DFT results

We ran DFT (r2SCAN) on Mg5N3Br (P-6m2) and found that its unit cell volume (Z = 1) is 132.3 Å³.